Pb$_2$O$_3$ (lead sesquioxide) (No. 14)
functional: r²SCAN with HSE06 band edges
n-type doping limit below the CBM: 0.36 eV

Al₃O₈Pb₂Sm (No. 224)
functional: r²SCAN with HSE06 band edges
n-type doping limit below the CBM: 0.92 eV